Computed values

LaScNi2Si4 (Amm2) by DFT (r2SCAN) (remark: metallic, and in good metals electrons carry most of the heat) → ratio of bulk modulus to shear modulus 1.95, longitudinal elastic wave velocity (vl) 6.34 km s⁻¹, transverse sound velocity 3.50 km s⁻¹, mean sound velocity vm 3.90 km s⁻¹, characteristic Debye temperature Θ 457 K, minimal lattice thermal conductivity (k_min) 1.1 W/m-K
rhombohedral SrMg₃ (#166) by DFT (r2SCAN) (remark: metallic, and in good metals electrons carry most of the heat) → ratio of bulk modulus to shear modulus 1.60, longitudinal elastic wave velocity (vl) 4.88 km s⁻¹, transverse sound velocity 2.85 km s⁻¹, mean sound velocity vm 3.16 km s⁻¹, characteristic Debye temperature Θ 304 K, minimal lattice thermal conductivity (k_min) 0.61 W/m-K
rhombohedral InCrF₆ (#148) by r2SCAN+U → ratio of bulk modulus to shear modulus 0.95, longitudinal elastic wave velocity (vl) 4.03 km s⁻¹, transverse sound velocity 2.67 km s⁻¹, mean sound velocity vm 2.92 km s⁻¹, characteristic Debye temperature Θ 369 K, minimal lattice thermal conductivity (k_min) 0.94 W/m-K
tetragonal NbGaSb (#129) by DFT (r2SCAN) (remark: metallic, and in good metals electrons carry most of the heat) → ratio of bulk modulus to shear modulus 1.48, longitudinal elastic wave velocity (vl) 5.41 km s⁻¹, transverse sound velocity 3.22 km s⁻¹, mean sound velocity vm 3.57 km s⁻¹, characteristic Debye temperature Θ 396 K, minimal lattice thermal conductivity (k_min) 0.92 W/m-K
CdRhF6 (R-3) by DFT (r2SCAN) → ratio of bulk modulus to shear modulus 2.02, longitudinal elastic wave velocity (vl) 3.13 km s⁻¹, transverse sound velocity 1.71 km s⁻¹, mean sound velocity vm 1.91 km s⁻¹, characteristic Debye temperature Θ 237 K, minimal lattice thermal conductivity (k_min) 0.64 W/m-K
YPtGa2Al4 (P4/mmm) by DFT (r2SCAN) (remark: metallic, and in good metals electrons carry most of the heat) → ratio of bulk modulus to shear modulus 1.88, longitudinal elastic wave velocity (vl) 5.42 km s⁻¹, transverse sound velocity 3.03 km s⁻¹, mean sound velocity vm 3.37 km s⁻¹, characteristic Debye temperature Θ 381 K, minimal lattice thermal conductivity (k_min) 0.92 W/m-K
tetragonal LaAg₂GeSi (#107) by DFT (r2SCAN) (remark: metallic, and in good metals electrons carry most of the heat) → ratio of bulk modulus to shear modulus 1.73, longitudinal elastic wave velocity (vl) 4.69 km s⁻¹, transverse sound velocity 2.68 km s⁻¹, mean sound velocity vm 2.98 km s⁻¹, characteristic Debye temperature Θ 325 K, minimal lattice thermal conductivity (k_min) 0.75 W/m-K
TaRuRhGe (I-4m2) by DFT (r2SCAN) (remark: metallic, and in good metals electrons carry most of the heat) → ratio of bulk modulus to shear modulus 3.80, longitudinal elastic wave velocity (vl) 5.15 km s⁻¹, transverse sound velocity 2.27 km s⁻¹, mean sound velocity vm 2.56 km s⁻¹, characteristic Debye temperature Θ 312 K, minimal lattice thermal conductivity (k_min) 0.90 W/m-K
tetragonal Cu₅SiSb (#123) by DFT (r2SCAN) (remark: metallic, and in good metals electrons carry most of the heat) → ratio of bulk modulus to shear modulus 2.76, longitudinal elastic wave velocity (vl) 4.84 km s⁻¹, transverse sound velocity 2.39 km s⁻¹, mean sound velocity vm 2.68 km s⁻¹, characteristic Debye temperature Θ 331 K, minimal lattice thermal conductivity (k_min) 0.92 W/m-K
Sc4NiPd2Ag (R-3m) by DFT (r2SCAN) (remark: metallic, and in good metals electrons carry most of the heat) → ratio of bulk modulus to shear modulus 3.03, longitudinal elastic wave velocity (vl) 4.94 km s⁻¹, transverse sound velocity 2.36 km s⁻¹, mean sound velocity vm 2.66 km s⁻¹, characteristic Debye temperature Θ 303 K, minimal lattice thermal conductivity (k_min) 0.79 W/m-K
orthorhombic YNiSn (#62) by DFT (r2SCAN) (remark: metallic, and in good metals electrons carry most of the heat) → ratio of bulk modulus to shear modulus 2.03, longitudinal elastic wave velocity (vl) 4.70 km s⁻¹, transverse sound velocity 2.56 km s⁻¹, mean sound velocity vm 2.86 km s⁻¹, characteristic Debye temperature Θ 312 K, minimal lattice thermal conductivity (k_min) 0.74 W/m-K
tetragonal TiCrMn₂ (#123) by DFT (r2SCAN) (remark: metallic, and in good metals electrons carry most of the heat) → ratio of bulk modulus to shear modulus 1.17, longitudinal elastic wave velocity (vl) 5.22 km s⁻¹, transverse sound velocity 3.29 km s⁻¹, mean sound velocity vm 3.63 km s⁻¹, characteristic Debye temperature Θ 445 K, minimal lattice thermal conductivity (k_min) 1.1 W/m-K
Sc2FePdC (P4/mmm) by DFT (r2SCAN) (remark: metallic, and in good metals electrons carry most of the heat) → ratio of bulk modulus to shear modulus 1.97, longitudinal elastic wave velocity (vl) 6.07 km s⁻¹, transverse sound velocity 3.34 km s⁻¹, mean sound velocity vm 3.73 km s⁻¹, characteristic Debye temperature Θ 448 K, minimal lattice thermal conductivity (k_min) 1.2 W/m-K
tetragonal Ni₂PdPt₃ (#123) by DFT (r2SCAN) (remark: metallic, and in good metals electrons carry most of the heat) → ratio of bulk modulus to shear modulus 2.51, longitudinal elastic wave velocity (vl) 4.66 km s⁻¹, transverse sound velocity 2.38 km s⁻¹, mean sound velocity vm 2.66 km s⁻¹, characteristic Debye temperature Θ 331 K, minimal lattice thermal conductivity (k_min) 0.91 W/m-K
LaY4Se5 (C2/m) by DFT (r2SCAN) (remark: metallic, and in good metals electrons carry most of the heat) → ratio of bulk modulus to shear modulus 2.29, longitudinal elastic wave velocity (vl) 4.63 km s⁻¹, transverse sound velocity 2.43 km s⁻¹, mean sound velocity vm 2.72 km s⁻¹, characteristic Debye temperature Θ 278 K, minimal lattice thermal conductivity (k_min) 0.62 W/m-K
triclinic MnMo₂F₁₂ (#2) by r2SCAN+U+rVV10 → ratio of bulk modulus to shear modulus 1.58, longitudinal elastic wave velocity (vl) 3.12 km s⁻¹, transverse sound velocity 1.83 km s⁻¹, mean sound velocity vm 2.03 km s⁻¹, characteristic Debye temperature Θ 254 K, minimal lattice thermal conductivity (k_min) 0.67 W/m-K
Tl2Al2Sb2O7 (P-3m1) by DFT (r2SCAN) → ratio of bulk modulus to shear modulus 2.35, longitudinal elastic wave velocity (vl) 3.72 km s⁻¹, transverse sound velocity 1.94 km s⁻¹, mean sound velocity vm 2.17 km s⁻¹, characteristic Debye temperature Θ 246 K, minimal lattice thermal conductivity (k_min) 0.62 W/m-K
trigonal Zr₂CuAuGa₂ (#156) by DFT (r2SCAN) (remark: metallic, and in good metals electrons carry most of the heat) → ratio of bulk modulus to shear modulus 1.79, longitudinal elastic wave velocity (vl) 5.05 km s⁻¹, transverse sound velocity 2.86 km s⁻¹, mean sound velocity vm 3.18 km s⁻¹, characteristic Debye temperature Θ 364 K, minimal lattice thermal conductivity (k_min) 0.89 W/m-K
orthorhombic ordered TiGa₀.₅Al₂.₅ (#55) by DFT (r2SCAN) (remark: metallic, and in good metals electrons carry most of the heat) → ratio of bulk modulus to shear modulus 1.56, longitudinal elastic wave velocity (vl) 7.28 km s⁻¹, transverse sound velocity 4.28 km s⁻¹, mean sound velocity vm 4.75 km s⁻¹, characteristic Debye temperature Θ 568 K, minimal lattice thermal conductivity (k_min) 1.4 W/m-K
CrTi6O12 (P-1) by r2SCAN+U → ratio of bulk modulus to shear modulus 2.41, longitudinal elastic wave velocity (vl) 8.38 km s⁻¹, transverse sound velocity 4.33 km s⁻¹, mean sound velocity vm 4.85 km s⁻¹, characteristic Debye temperature Θ 668 K, minimal lattice thermal conductivity (k_min) 2.0 W/m-K
cubic Sr₃Ni₄Zn₄ (#217) by DFT (r2SCAN) (remark: metallic, and in good metals electrons carry most of the heat) → ratio of bulk modulus to shear modulus 2.23, longitudinal elastic wave velocity (vl) 4.28 km s⁻¹, transverse sound velocity 2.27 km s⁻¹, mean sound velocity vm 2.54 km s⁻¹, characteristic Debye temperature Θ 281 K, minimal lattice thermal conductivity (k_min) 0.68 W/m-K
monoclinic Pt₂TiS₆ (#12) by r2SCAN+rVV10 → ratio of bulk modulus to shear modulus 1.87, longitudinal elastic wave velocity (vl) 3.47 km s⁻¹, transverse sound velocity 1.94 km s⁻¹, mean sound velocity vm 2.16 km s⁻¹, characteristic Debye temperature Θ 238 K, minimal lattice thermal conductivity (k_min) 0.56 W/m-K
tetragonal HfZr₂Pt₄Sb₄ (#121) by DFT (r2SCAN) → ratio of bulk modulus to shear modulus 2.35, longitudinal elastic wave velocity (vl) 4.29 km s⁻¹, transverse sound velocity 2.24 km s⁻¹, mean sound velocity vm 2.50 km s⁻¹, characteristic Debye temperature Θ 261 K, minimal lattice thermal conductivity (k_min) 0.60 W/m-K
tetragonal V₅Cr₄Ir (#123) by DFT (r2SCAN) (remark: metallic, and in good metals electrons carry most of the heat) → ratio of bulk modulus to shear modulus 1.97, longitudinal elastic wave velocity (vl) 5.45 km s⁻¹, transverse sound velocity 3.00 km s⁻¹, mean sound velocity vm 3.35 km s⁻¹, characteristic Debye temperature Θ 426 K, minimal lattice thermal conductivity (k_min) 1.2 W/m-K